DFT results

BaBi2Sc2O7 (R32)
functional: DFT (LDA)
remark: doubtful: it includes the strain energy of another functional's geometry
formation energy: -2.6 eV/atom

NbMnSi (P-62m)
functional: DFT (r2SCAN)
formation energy: -0.6 eV/atom

intermetallic NaPd$_3$HgPb$_4$ (P6/mmm, No. 191)
functional: DFT (r2SCAN)
formation energy: -0.2 eV/atom

Cs$_3$SbBr$_2$F$_6$ (C2/m, No. 12)
functional: DFT (r2SCAN)
formation energy: -2.5 eV/atom